## Ba2MgB6O12 in R-3, Cr on Mg's site, in the growth that favours it most
r2SCAN with HSE06 band edges results
remark: further charges may be stable
charge-state +3 formation energy (EF at the VB maximum): -3.74 eV
charge-state +2 formation energy (EF at the VB maximum): -4.64 eV
charge-state +1 formation energy (EF at the VB maximum): -3.73 eV
charge-state 0 formation energy (EF at the VB maximum): 1.09 eV
charge-state -1 formation energy (EF at the VB maximum): 7.76 eV
charge-state -2 formation energy (EF at the VB maximum): 14.03 eV

## AlBa2NbO6 in Fm-3m, Mg_Al center, Δμ at the growth limit of lowest defect ΔHf
r2SCAN with HSE06 band edges results
remark: further charges may be stable
charge-state -1 formation energy (EF at the VB maximum): 2.24 eV

## BaO6Te2 in Cmcm, V_Ba center, Δμ at the growth limit of lowest defect ΔHf
r2SCAN with HSE06 band edges results
remark: further charges may be stable
charge-state +2 formation energy (EF at the VB maximum): 2.15 eV
charge-state +1 formation energy (EF at the VB maximum): 2.82 eV
charge-state 0 formation energy (EF at the VB maximum): 3.52 eV
charge-state -1 formation energy (EF at the VB maximum): 4.48 eV
charge-state -2 formation energy (EF at the VB maximum): 5.51 eV

## C3CoN3Sr3 in P63/m, O_N center, Δμ at the growth limit of lowest defect ΔHf
r2SCAN with HSE06 band edges results
charge-state +1 formation energy (EF at the VB maximum): 1.61 eV
charge-state -1 formation energy (EF at the VB maximum): 3.84 eV